DFT results

Q: What does r²SCAN give for Mg2Hg2ZnTe5 [R3m]?
A: The conventional cell volume (hexagonal axes) is 804.7 Å³, the number of atoms in the cell is 30 and the volume per atom is 26.82 Å³.

Task: estimate the r²SCAN+D3(BJ) result for S3 Se4 Te1 Zr4 [Cm].
Answer: conventional cell volume 604.8 Å³ and number of formula units Z 2

Task: estimate the GGA-PBEsol result for Au1 O2 Y1 [R-3m].
Answer: conventional cell volume (hexagonal axes) 194.0 Å³, number of formula units Z 3 and volume per atom 16.17 Å³

Q: What does HSE give for Li2 Na1 P2 Y1 [P-3m1]?
A: The conventional cell volume is 104.8 Å³ and the number of atoms in the cell is 6.